First-principles data

## Li4Sr3Sn2N6 in C2/m
AM05 results
computed band-gap energy: 1.5 eV

## magnesium zinc telluride MgZn2Te3 in #119
HSE06@PBE results
computed band-gap energy: 2.4 eV

## Cs2SrSiO4 in #29
DFT-HSE06 results
computed band-gap energy: 5.2 eV

## HfZr2Se6 in P-31m, P-31m order with 67% unlike pairs
r2SCAN0 results
computed band-gap energy: 2.0 eV

## AgCuIn2S4 in I-42m, (100) surface, 8.5 Å film
vdW-DF3-opt2 results
computed band-gap energy: 0.5 eV

## LiTbTe2 in P-3m1
DFT-HSE06 results
remark: 4f levels left out
computed band-gap energy: 1.5 eV

## Rb2AgTlI4 in P2/m
DFT-r2SCAN results
computed band-gap energy: 3.1 eV

## Cs2KNa2ReO6 in #12
DFT-HSE06 results
computed band-gap energy: 3.6 eV

## lithium silver indium selenide LiAgIn2Se4 in #82, +1% isotropic strain within the (100) plane
DFT-HSE06 results
computed band-gap energy: 1.8 eV

## TiMo3S2Te6 in P3m1, at 4.5 GPa
M06-SX results
computed band-gap energy: 0.0 eV

## Ag8GeS6 in #33
DFT-r2SCAN results
computed band-gap energy: 0.9 eV
lab value: band gap 1.4 eV (single crystal)

## MnFe4Pt3 in Pmm2, on the lattice of MnFe4Ni3
HSEsol results
remark: doubtful: the cell isn't fully relaxed
computed band-gap energy: 0.0 eV

## Au5AgSb in P4/mmm, -4.5% biaxial strain in the (100) plane
DFT-HSE06 results
computed band-gap energy: 0.0 eV

## Zr2SnSSe5 in #8
HSE06+D3(BJ) results
computed band-gap energy: 0.6 eV

## galena (lead(II) sulfide) in #225
HSE06, corrected for spin-orbit coupling results
computed band-gap energy: 0.3 eV
lab value: band gap 0.39 eV (300 K)

## barium platinum phosphide Ba4PtP in #10, +1% isotropic strain within the (010) plane
DFT-PBEsol results
computed band-gap energy: 0.0 eV

## C12H10CdN6O3 in #2
r2SCAN+rVV10 results
computed band-gap energy: 3.3 eV

## C6H18Cl4P2Si in #14, pressure: 2 GPa
TASK results
computed band-gap energy: 5.9 eV

## Y4CoZn3 in P4/mmm
DFT-r2SCAN results
computed band-gap energy: 0.0 eV

## IrCu3Al4 in P4/mmm
DFT-PBEsol results
computed band-gap energy: 0.0 eV

## MoReS3Se in #10
PBEsol+DMFT results
computed band-gap energy: 0.0 eV

## BaSrCaWO6 in #2
DFT-HSE06 results
computed band-gap energy: 4.5 eV

## Zr4AgZn3 intermetallic in #123
LDA (VWN) results
computed band-gap energy: 0.0 eV

## SrPb4Se4S in #71
DFT-HSE06 results
computed band-gap energy: 1.4 eV